Calculated properties

[r²SCAN+rVV10] BaYb4Te5(0001) surface [R-3m, rhombohedral]: work function = 2.4 eV
[LDA] NiCu5(100) surface [C2/m, monoclinic], 15.0 Å thick film: work function = 4.5 eV
[r²SCAN] YZrB4 [P6/mmm], (10-13) surface: work function = 3.1 eV
[r²SCAN] ZrCr2(211) surface [I4_1/amd, tetragonal]: work function = 4.0 eV
[r²SCAN] LaMgPtGe2(103) surface [I-4m2, tetragonal], terminated by a half-occupied layer of Mg over Ge: work function = 3.5 eV
[r²SCAN] Zr6FeZn2(0001) surface [P-62m, hexagonal], terminated by Zr3Zn2 over Zr3Fe: work function = 3.3 eV
[MS0] LaNbPO(100) surface [P4/nmm, tetragonal], 12.0 Å thick film: work function = 3.4 eV
[r²SCAN] HfZr3Ga2(111) surface [Fmm2, orthorhombic], terminated by Zr over Ga, Zr and Zr: work function = 3.6 eV
[r²SCAN] SrCaPd2Sn4(100) surface [Amm2, orthorhombic], terminated by a half-occupied layer of Sn over Sn and CaPd: work function = 4.5 eV
[LDA] PbTe(11-20) surface [P6_3/mmc, hexagonal], 11.2 Å thick film: work function = 4.5 eV; vs observed: PbTe (cubic, Fm-3m): work function = 5 eV (298 K)
[HLE16] RbMo3Se3 [P63/m], (0001) surface, 6.7 Å film: work function = 4.8 eV
[PBEsol] Ti2Sn(001) surface [Pnma, orthorhombic], 8.6 Å thick film: work function = 3.5 eV
[PBEsol] Ca5Sm2Rh(061) surface [Cmcm, orthorhombic]: work function = 2.7 eV
[r²SCAN] HfZr2Si(110) surface [P4_2/n, tetragonal]: work function = 3.4 eV
[r²SCAN] Sr2CaGa8(101) surface [Immm, orthorhombic]: work function = 2.9 eV
[r²SCAN] Ti4Os5Ge(100) surface [P4/m, tetragonal]: work function = 4.5 eV